When Hf11WO3 (space group P1) (close pair) is calculated with DFT-PBEsol (remark: doubtful: the reference from which the result counts may be unsound), the pair interaction energy (negative = attractive) is -0.462 eV.
We ran PET-OMAD-S+D3(BJ) (machine-learned potential) on Sc3Al3SiN5 (space group Cm) (far pair) (remark: doubtful: the cells may differ in a second way, such as a distortion that only some of them made, so their differences needn't come from the stated change) and found that its pair interaction energy (negative = attractive) is -1.506 eV.